Calculated properties

triclinic W2AlNiO8 (P1, No. 1) / r2SCAN+U / average Bader charge of Ni 1.39 e / average Bader charge of Al 2.60 e / average Bader charge of W 3.05 e / average Bader charge of O -1.26 e
cubic Sn2Ir (Fm-3m, No. 225) / r2SCAN / average Bader charge of Ir -1.39 e / average Bader charge of Sn 0.69 e
tetragonal InTlPo2 (I4/mcm, No. 140) / r2SCAN+rVV10 / average Bader charge of Tl 0.42 e / average Bader charge of In 0.64 e / average Bader charge of Po -0.53 e
TaNbSb4 (Cm) / r2SCAN / average Bader charge of Ta 0.99 e / average Bader charge of Nb 0.94 e / average Bader charge of Sb -0.48 e